| compound | space group | case | theory | energy of the cheapest swap of two unlike atoms [eV] |
|---|---|---|---|---|
| monoclinic CuSi<sub>2</sub>P<sub>3</sub> | Cc | - | DFT (r2SCAN) | 1.47 |
| orthorhombic InAgSeS | I2<sub>1</sub>2<sub>1</sub>2<sub>1</sub> | - | DFT (r2SCAN) | 1.10 |
| orthorhombic HfCuKS<sub>3</sub> | Cmcm | elements: metals | DFT (r2SCAN) | 2.21 |
| cubic SnCo<sub>2</sub>Th | Fm-3m | elements: metals | DFT (r2SCAN) | 2.52 |
| hexagonal AgBaP | P6<sub>3</sub>/mmc | - | DFT (r2SCAN) | 4.08 |